{"formula": "CaV2SiO6", "sg": "C2", "xc": "PBE+U", "remark": "another spin order may be lower", "net magnetic moment [μB per formula unit]": 4.0}
{"formula": "tetragonal Cs2RbNi2F7", "sg": "No. 139", "xc": "PBE+U", "net magnetic moment [μB per formula unit]": 0.00}
{"formula": "monoclinic TlTiSe2", "sg": "No. 15", "xc": "LAK", "remark": "another spin order may be lower", "total spin moment per formula unit [μB]": 1.0}
{"formula": "monoclinic Na2Pd2O3", "sg": "No. 11", "xc": "r²SCAN", "total spin moment [μB per formula unit]": 0.00}